Computed values

NiLi2O3 (001) surface in C2/m | r²SCAN+U+rVV10 (remark: about 2.6 eV more on a face of like energy) | semilocal electron affinity χ = E_vac − EC 2.11 eV | surface IE (semilocal DFT) 3.77 eV
SnCdK2O4 (100) surface in C2 | r²SCAN+rVV10 | semilocal electron affinity χ = E_vac − EC 4.33 eV | surface IE (semilocal DFT) 6.54 eV